Calculated properties

| compound | symmetry | functional | result |
|---|---|---|---|
| Ta2NbW3 intermetallic | P4/mmm, No. 123 | r2SCAN | cell volume V (6 atoms) 100.8 Å³ |
| Ba2Mn3As2O2 | I-4m2, No. 119 | PBEsol | cell volume V 325.7 Å³; number of atoms in the cell 18 |